DFT results

Calculations on YGeBi [Cmcm] with DFT-PBEsol yield a computed bandgap energy of 0.00 eV.